Computed values

formula, space group, theory, result
Ni4IrCu3, #13, r2SCAN, "sizes of spin moments (with spin-orbit coupling, Ir) 0.42 μB; net spin moment (with spin-orbit coupling) 2.94 μB per formula unit"
PuGa, #139, r2SCAN+SOC, "density of states within about 0.2 eV of the Fermi level 1.277 states/eV per atom; largest spin moment on one atom 5.192 μB; largest orbital moment on one atom, in size 1.558 μB"